DFT results

crystal & symmetry & method & remark & energy relative to the Pca21 phase [meV per atom] \\
\hline
cobalt arsenic sulfide & #198 & revTPSS & doubtful: it includes the strain energy of another functional's geometry & 4.51 \\